DFT results

Task: estimate the r2SCAN result for PdCuAuZn (F-43m).
Answer: total DOS at the Fermi energy calculated with SOC 0.33 per eV per atom

Q: What does r2SCAN give for the Pd-Bi compound Pd8Bi (I4/mmm)?
A: The total DOS at the Fermi energy calculated with SOC is 1.00 per eV per atom.

Q: What does r2SCAN give for the La-Pt-Ga compound La6PtGa2 (P-62m)?
A: The total DOS at the Fermi energy calculated with SOC is 0.65 per eV per atom.

Task: estimate the r²SCAN+rVV10 result for CsCd4Sb3 (cesium cadmium antimonide) (P4/mmm).
Answer: total DOS at the Fermi energy calculated with SOC 0.04 per eV per atom

Task: estimate the r²SCAN+rVV10 result for the Ba-In-Sn-Bi compound Ba2In2SnBi4 (C2/m).
Answer: total DOS at the Fermi energy calculated with SOC 0.40 per eV per atom

Q: What does r²SCAN+rVV10 give for P3SeTe4Y8 (R-3m)?
A: The total DOS at the Fermi energy calculated with SOC is 0.32 per eV per atom.

Task: estimate the r2SCAN result for Hf2CoIr (P4/mmm).
Answer: total DOS at the Fermi energy calculated with SOC 0.50 per eV per atom and atomisation energy per atom including spin-orbit effects 6.51 eV/atom

Task: estimate the r2SCAN result for Au2In3Al (P-4m2).
Answer: total DOS at the Fermi energy calculated with SOC 0.32 per eV per atom